Computed values

Calculations on Ge1 La8 S4 Se3 [#166] with HSE06 yield a calculated band gap of 0.00 eV.
With r²SCAN, we obtain for Ir4 O24 Sr11 [#88] a density of 6.40 g/cm³.
With r2SCAN+rVV10 with HSE06 band edges, we obtain for Pnnm CuSe2(101) on Pca21 PtGeSe(010) (remark: this method failed a lab check: a barrier's change between two metals on one substrate) an electron barrier of 0.51 eV and a hole barrier of 0.39 eV.
Calculations on Ni3 Pd1 [#139] (moments aligned ferromagnetically) with HSE06 yield a calculated band gap of 0.00 eV.
With r²SCAN, we obtain for BaNbO2N [P4mm] a calculated non-polar reference's band gap of 0.24 eV.
Calculations on Ca1 Se3 [#41] with MACE-MPA-0 (machine-learned potential) yield a lowest optical phonon at the zone centre (negative if imaginary) of -50.09 cm⁻¹.
With r2SCAN shifted to the HSE06 gap, we obtain for Cs2 H5 Hg1 Rb1 [#140] a refractive index at long wavelengths of 1.79, an electronic permittivity of 3.20, a refractive index at 589 nm of 1.85, a birefringence at long wavelengths of 0.020, a birefringence at 589 nm of 0.025 and a Abbe number of 19.
Calculations on Cu2 Pd1 Si1 Te4 [#121] with r2SCAN+rVV10 yield an electrons per atom (filled shells, Cu 3d) of 9.8, a band centre from the Fermi level (filled shells, Cu 3d) of -2.76 eV, an electrons per atom (filled shells, Pd 4d) of 9.3, a band centre from the Fermi level (filled shells, Pd 4d) of -2.65 eV, an electrons per atom (filled shells, Si 3p) of 2.5 and an electrons per atom (filled shells, Te 5s) of 1.8.
Calculations on holes in ZnSe2O5 [Pbcn] with HSE06 + spin-orbit coupling yield a Seebeck coefficient at 300 K (doping 1e+18 per cm³) of 546 μV/K, a Seebeck coefficient at 300 K (doping 1e+19 per cm³) of 349 μV/K, a Seebeck coefficient at 300 K (doping 1e+20 per cm³) of 165 μV/K and a Seebeck coefficient at 300 K (doping 1e+21 per cm³) of 47 μV/K.
Calculations on Cr(110) bonded to anatase-type TiO2(101) with r2SCAN+rVV10 (remark: this method failed a lab check: a work of adhesion's change between two substrates) yield a work of separation of 1.75 J/m², a work of adhesion (at most twice the metal's surface energy) of 1.75 J/m² and a contact angle of 116 degrees.
With HSE06, we obtain for the complex formed by a N vacancy defect and H at an interstitial site in boron nitride [#216] (remark: the atom fills the vacancy; v_N–H_i can rearrange into a lower defect; v_N can rearrange into a lower defect) a binding energy (positive if they attract) (Fermi level at the valence band's top) of 2.14 eV and a binding energy (positive if they attract) (Fermi level at mid-gap) of 3.27 eV.
With r2SCAN+rVV10 with HSE06 band edges, we obtain for a Te vacancy defect in Ag2 S1 Sn1 Te2 [#36] (growth conditions giving the lowest defect formation energy) (remark: further charges may be stable) a formation energy with Fermi level in mid gap of 0.87 eV.
Calculations on Ca1 N1 Pt1 [#131] (+4.5% equibiaxial strain in (110), other strain components zero) with r2SCAN+SOC yield a calculated band gap of 0.00 eV.
Calculations on a Ge vacancy defect in Ge2 In6 O9 Pt1 [#225] with r2SCAN with HSE06 band edges (remark: further charges may be stable) yield a unpaired electrons (charge +2) of 0.00, a unpaired electrons (charge 0) of 0.00, a unpaired electrons (charge -3) of 1 and a unpaired electrons (charge -4) of 0.00.
Calculations on ordered Ta0.5Nb2.5Pt [#115] with r²SCAN yield a plasma frequency of 2.51 eV, a rms Fermi velocity of 1.86 ×10⁵ m/s, a resistivity times mean free path of 16.5 ×10⁻¹⁶ Ω m², a lowest plasma frequency of 2.48 eV, a highest plasma frequency of 2.53 eV and a resistivity times mean free path along best axis of 16.3 ×10⁻¹⁶ Ω m².
Calculations on Au2 Ca1 Pd1 [#123] with r²SCAN yield an interband ε2 (3 eV) of 10 and an interband ε2 (5 eV) of 4.6.
Calculations on NbNi4 [R-3m] with PET-OMat-S (machine-learned potential) yield a shear modulus (Hill average) of 51.70 GPa, a Young's modulus (Hill average) of 141.3 GPa, an elastic constant C11 of 244.4 GPa, an elastic constant C12 of 155.7 GPa, an elastic constant C13 of 113.8 GPa and an elastic constant C33 of 335.1 GPa.
With MS1, we obtain for Ir5 Ru1 [#65] (+3% equibiaxial strain in (001), other strain components zero) a density of states within about 0.2 eV of the Fermi level of 0.921 states/eV per atom.
Calculations on Cu1 Ir1 Rh6 [#123] with r²SCAN yield a unscreened plasma energy of free electrons of 5.72 eV, a least unscreened plasma energy over polarisations of 4.88 eV, a lowest plasmon of 8.95 eV, a plasmonic quality −ε1/ε2 at 633 nm of 1.0, a sunlight absorbed by an opaque piece of 19 % and a daylight through a 10 nm film of 11 %.
Calculations on Cl18 Cs2 Nb6 Pb1 [#148] with r2SCAN+rVV10 yield a band centre from the valence band top (filled shells, Nb 4d) of -3.10 eV, an electrons per atom (filled shells, Cl 3p) of 5.4 and a band centre from the valence band top (filled shells, Cl 3p) of -4.28 eV.
With r²SCAN, we obtain for lithium peroxide [#12] an energy of formation of -1.50 eV per atom. Experiment gives Li2O2 (P63/mmc) a formation enthalpy of -634.3 kJ/mol (298.15 K).
With r2SCAN + spin-orbit coupling, we obtain for valence-band holes in F2 Hf1 O6 P2 [#164] a highest power factor over relaxation time (300 K) of 9.4 ×10¹⁰ W/(m K² s), a highest power factor over relaxation time (600 K) of 17 ×10¹⁰ W/(m K² s) and a highest power factor over relaxation time (900 K) of 22 ×10¹⁰ W/(m K² s).
Calculations on Cs1 Ga1 O4 Si1 [#173] with r²SCAN yield a mean Bader charge (Cs) of 0.88 e, a mean Bader charge (Ga) of 2.03 e, a mean Bader charge (Si) of 3.33 e and a mean Bader charge (O) of -1.56 e.
With PBEsol+DMFT at 600 K with a fixed double counting, paramagnetic, we obtain for Ba1 Mo4 Sb12 [#204] (double counting: fixed, kelvin: 600) a paramagnet's gap by DMFT of 0.0 eV, a lasting local moment by DMFT of 1.80 μB and an instantaneous local moment by DMFT of 2.43 μB.